Calculated properties

r2SCAN+rVV10 gives the (010) surface of CdGa4As2Se4 (space group C222) a surface ionisation energy of 4.99 eV.